First-principles data

| Compound | Symmetry | Method | Result |
|---|---|---|---|
| vacancy-ordered double perovskite Cs<sub>2</sub>SnCl<sub>6</sub> | - | GGA-PBEsol | cell volume (36 atoms) 1101 Å³; volume per atom 30.59 Å³ |
| Na<sub>2</sub>AlFeO<sub>4</sub> | P2/m | MACE-MPA-0 (machine-learned potential) | cell volume (Z = 1) 83.81 Å³ |
| BaSrZrSnO6 | F-43m | DFT-LDA | cell volume 542.2 Å³; number of formula units Z 4 |
| Tl<sub>2</sub>SBr<sub>5</sub>Cl | I4mm | LC-ωPBE | cell volume 536.8 Å³; number of atoms in the cell 18 |
| trirutile ZnTa<sub>2</sub>O<sub>6</sub> | - | HSEsol | cell volume 202.3 Å³; number of formula units Z 2 |
| KLi<sub>2</sub>LaBr<sub>6</sub> | R3 | HSE | cell volume (hexagonal axes) 936.5 Å³; number of atoms in the cell 30; volume per atom 31.22 Å³ |
| PbB2SnO6 | R-3 | PW91 | cell volume (hexagonal axes) 373.1 Å³; number of atoms in the cell 30; volume per atom 12.44 Å³ |
| Ti<sub>8</sub>SiGeC<sub>4</sub>S<sub>2</sub> | Imm2 | SevenNet-l3i5 (machine-learned potential) | cell volume 408.8 Å³; number of formula units Z 2 |
| InB<sub>2</sub>N<sub>3</sub> | Cmc2<sub>1</sub> | SevenNet-l3i5 (machine-learned potential) | cell volume 202.3 Å³; number of formula units Z 4 |
| Au4In2AlSn3 | P3m1 | r²SCAN | cell volume 228.2 Å³; number of formula units Z 1 |
| SnPb<sub>5</sub>SiO<sub>8</sub> | Imm2 | GGA-PBEsol | cell volume 582.2 Å³; number of formula units Z 2; volume per atom 19.41 Å³ |
| Ce<sub>2</sub>Os<sub>9</sub>B<sub>6</sub> | P6/mmm | GGA-PBE | cell volume (17 atoms) 240.0 Å³ |
| Ag<sub>6</sub>BiSbS<sub>4</sub>Se<sub>4</sub> | P1 | r²SCAN | cell volume (16 atoms) 417.1 Å³ |
| fcc Au | - | PW91 | cell volume 72.28 Å³; number of atoms in the cell 4; volume per atom 18.07 Å³ |
| CsCrCu<sub>3</sub>As<sub>2</sub> | Pnma | r2SCAN+rVV10 | cell volume 551.0 Å³; number of formula units Z 4 |
| ZrTe<sub>2</sub>Cl<sub>5</sub> | P-1 | r2SCAN+rVV10 | cell volume 478.1 Å³; number of formula units Z 2 |
| RuGa2 | Fddd | DFT-LDA | cell volume (24 atoms) 326.0 Å³ |
| rock-salt CaSe | Fm-3m | DFT-LDA | cell volume 194.2 Å³; number of atoms in the cell 8 |
| BaHg3Ti4O12 | Im-3 | r2SCANh | cell volume (40 atoms) 463.2 Å³ |
| CaGdRuH<sub>6</sub> | F-43m | r²SCAN | cell volume 368.6 Å³; number of atoms in the cell 36 |
| Mo3Co2Ni | P-6m2 | r²SCAN | cell volume 78.87 Å³; number of atoms in the cell 6 |
| LiBrO3·H2O | P1 | vdW-DF3-opt2 | cell volume (8 atoms) 89.76 Å³; volume per atom 11.22 Å³ |
| PbCuS2 | P4/mmm | DFT-LDA | cell volume (4 atoms) 78.46 Å³ |
| Nb<sub>3</sub>N<sub>2</sub> | P6<sub>3</sub>/mmc | r2SCAN+rVV10 | cell volume (10 atoms) 123.9 Å³ |
| ZnCdTe<sub>2</sub> | P-4m2 | DFT-LDA | cell volume 119.2 Å³; number of formula units Z 1 |
| Sc<sub>7</sub>Al | P-6m2 | r²SCAN | cell volume 188.2 Å³; number of formula units Z 1 |
| BaLa<sub>2</sub>ZnO<sub>5</sub> | I4/mcm | revPBE+D3 | cell volume (36 atoms) 550.1 Å³ |
| Rb<sub>3</sub>K<sub>2</sub>I<sub>5</sub> | Immm | r2SCAN+D3(BJ)-ATM | cell volume 907.2 Å³; number of atoms in the cell 20 |
| HfTiInC | P-3m1 | r²SCAN | cell volume 130.8 Å³; number of formula units Z 2 |
| W<sub>6</sub>Pb<sub>2</sub>GeP<sub>3</sub> | Cmm2 | PET-OMAD-S (machine-learned potential) | cell volume (Z = 2) 401.1 Å³ |
| In<sub>2</sub>Al<sub>4</sub>AsSb<sub>5</sub> | P3m1 | mBEEF | cell volume (Z = 1) 360.0 Å³ |
| Sr<sub>12</sub>Ag<sub>6</sub>In | Im-3 | r²SCAN | cell volume 1422 Å³; number of formula units Z 2 |